Calculated properties

Within r2SCAN meta-GGA, Ta2NiRh (space group I4/mmm, No. 139) is found to have a density of electronic states at ε_F of 0.70 per eV per atom.
Within r2SCAN meta-GGA, CaMg30HfO32 (space group P4/mmm, No. 123) is found to have a density of electronic states at ε_F of 0.065 per eV per atom.
Within r2SCAN meta-GGA, MnFe3Si8 (space group P4/mmm, No. 123) is found to have a density of electronic states at ε_F of 0.33 per eV per atom.
YPdGa2Al (space group I-4m2, No. 119) was studied in r2SCAN meta-GGA, where its density of electronic states at ε_F equals 0.41 per eV per atom.
Within r2SCAN meta-GGA, Sr2Ir3AgGe4 (space group P-4m2, No. 115) is found to have a density of electronic states at ε_F of 0.57 per eV per atom.
Ta5Mo4 (space group P-3m1, No. 164) was studied in r2SCAN meta-GGA, where its density of electronic states at ε_F equals 0.78 per eV per atom.
Within r2SCAN meta-GGA, LuHfH4 (space group P4/mmm, No. 123) is found to have a density of electronic states at ε_F of 0.12 per eV per atom.
YNi5P3 (space group Cmcm, No. 63) was studied in r2SCAN meta-GGA, where its density of electronic states at ε_F equals 0.53 per eV per atom.
Within r2SCAN meta-GGA, TiMo7 (space group R-3m) is found to have a density of electronic states at ε_F of 0.48 per eV per atom.
Within r2SCAN meta-GGA, Ni2PdPt (space group P4/mmm, No. 123) is found to have a density of electronic states at ε_F of 1.20 per eV per atom.
V6Mn2Al (space group C2/m, No. 12) was studied in r2SCAN meta-GGA, where its density of electronic states at ε_F equals 0.90 per eV per atom.
Au4In3Ga (space group P2/c, No. 13) was studied in r2SCAN meta-GGA, where its density of electronic states at ε_F equals 0.31 per eV per atom.
Fe2Rh4GaAl (space group P4/mmm, No. 123) was studied in r2SCAN meta-GGA, where its density of electronic states at ε_F equals 0.91 per eV per atom.
Within r2SCAN meta-GGA, NbCoRuZn (space group F-43m) is found to have a density of electronic states at ε_F of 0.20 per eV per atom.
Within r²SCAN+rVV10, C18H8N4Se2Te2 (space group P-1, No. 2) is found to have a density of electronic states at ε_F of 0.051 per eV per atom.
Within r2SCAN meta-GGA, CoNi14Ru (space group Amm2, No. 38) is found to have a density of electronic states at ε_F of 1.06 per eV per atom.